{"compound": "C14H14N4O6", "space_group": "P-1", "method": "r2SCAN+rVV10", "cell volume V [Å³]": 340.1, "number of atoms in the cell": 38, "volume per atom [Å³]": 8.950}
{"compound": "SmNi3B2", "space_group": "P6/mmm", "method": "rMS-RPBEl", "cell volume V [Å³]": 67.68, "number of formula units Z": 1, "volume per atom [Å³]": 11.28}
{"compound": "AlCrO₆Y₂", "space_group": "P4/mmm, no. 123", "method": "AM05", "remark": "not the ground state", "unit cell volume (10 atoms) [Å³]": 103.5}
{"compound": "W2Mo2BP", "space_group": "P21", "method": "DFT (r2SCAN)", "volume of the conventional unit cell (12 atoms) [Å³]": 168.6}